GeHP (Cmc21); HSE; calculated energy gap: 1.94 eV
Ga4S4SeTe (C2/m), at 12 GPa; GGA-PBEsol; calculated energy gap: 0.00 eV
CNS2Y4 (P2/m); r²SCAN; calculated energy gap: 0.00 eV
BeLi2SiTe4 (I-4); SG4; calculated energy gap: 1.45 eV
Ni2Pd4Ge3 (Amm2), +1% biaxial strain in the (001) plane; r²SCAN; calculated energy gap: 0.00 eV
Cl6Cs2NpRb (P21/c); r²SCAN+U; calculated energy gap: 2.85 eV
GeK4P4Si (I222), uniaxial ε_[001] = +2%, ε_⊥ = 0; optB86b-vdW; calculated energy gap: 1.04 eV
IrS2SeY4 (P2/m); r²SCAN; calculated energy gap: 0.00 eV